First-principles data

formula & symmetry & case & method & result \\
\hline
Zr2BiP & P63/mmc & - & r²SCAN & ΔE_hull 0.0 meV atom⁻¹; cohesive energy Ec 5.38 eV per atom; total density of states (TDOS) at EF 0.26 per eV per atom; bare Sommerfeld coefficient 2.44 mJ/(mol K²); density 7.97 g/cc; formation energy E_f calculated with spin–orbit coupling (SOC) -1.110 eV per atom \\
Hf6FePt2 & Amm2 & - & r²SCAN & ΔE_hull 97 meV atom⁻¹; cohesive energy Ec 6.53 eV per atom; total density of states (TDOS) at EF 0.86 per eV per atom; bare Sommerfeld coefficient 18.27 mJ/(mol K²); density 14.7 g/cc; formation energy E_f calculated with spin–orbit coupling (SOC) -0.517 eV per atom \\
ScMn2GeC & Cmcm & - & r²SCAN & ΔE_hull 94 meV atom⁻¹; cohesive energy Ec 4.75 eV per atom; total density of states (TDOS) at EF 0.36 per eV per atom; bare Sommerfeld coefficient 4.25 mJ/(mol K²); density 5.77 g/cc \\
IrCo & P-3m1 & (10-11) facet, thickness t = 6.6 Å & PBEsol+DMFT & coefficient of the T-linear term in the electronic heat capacity 35.54 mJ/(mol K²) \\
Sm3NiAlS7 & P63 & - & r²SCAN & S_vib at 50 K 36 J/(mol K); S_vib at 100 K 114 J/(mol K); S_vib at 200 K 257 J/(mol K); S_vib at 298 K 360 J/(mol K); S_vib at 600 K 558 J/(mol K); S_vib at 1000 K 708 J/(mol K) \\
ScHfZr2N4 & P2/m & - & r²SCAN & ΔE_hull 17 meV atom⁻¹; cohesive energy Ec 7.14 eV per atom; total density of states (TDOS) at EF 0.28 per eV per atom; bare Sommerfeld coefficient 5.20 mJ/(mol K²); density 8.16 g/cc; formation energy E_f calculated with spin–orbit coupling (SOC) -2.020 eV per atom \\
Au2PdIn & F-43m & - & r²SCAN & ΔE_hull 34 meV atom⁻¹; cohesive energy Ec 3.61 eV per atom; total density of states (TDOS) at EF 0.31 per eV per atom; bare Sommerfeld coefficient 2.92 mJ/(mol K²); density 14.58 g/cc; formation energy E_f calculated with spin–orbit coupling (SOC) -0.279 eV per atom \\
Ca3Pt4Ga7 & C2/m & - & r²SCAN & ΔE_hull 41 meV atom⁻¹; cohesive energy Ec 4.32 eV per atom; total density of states (TDOS) at EF 0.34 per eV per atom; bare Sommerfeld coefficient 11.1 mJ/(mol K²); density 8.91 g/cc; formation energy E_f calculated with spin–orbit coupling (SOC) -0.811 eV per atom \\
MgCr2Pd8 & C2/m & - & r²SCAN & ΔE_hull 17 meV atom⁻¹; cohesive energy Ec 4.03 eV per atom; total density of states (TDOS) at EF 0.78 per eV per atom; bare Sommerfeld coefficient 20.1 mJ/(mol K²); density 9.93 g/cc \\
Sr2Ag6Zn & P-3m1 & - & r²SCAN & ΔE_hull 58 meV atom⁻¹; cohesive energy Ec 2.65 eV per atom; total density of states (TDOS) at EF 0.32 per eV per atom; bare Sommerfeld coefficient 6.84 mJ/(mol K²); density 7.42 g/cc \\
TaCrB2 & Pm & - & PBEsol+DMFT & coefficient of the T-linear term in the electronic heat capacity 6.844 mJ/(mol K²) \\
antiperovskite Sc3BPb & - & - & PET-OMAD-S (machine-learned potential) & frequency of the lowest Γ-point optical mode (negative values denote imaginary frequencies) 107.4 cm^-1; mean coefficient of linear thermal expansion at T = 300 K 10.18 ×10⁻⁶ K⁻¹; macroscopic Grüneisen parameter at 300 K 1.327; heat capacity at constant pressure (300 K) 111.10 J/(mol K); standard entropy at 298.15 K 149.65 J/(mol K) \\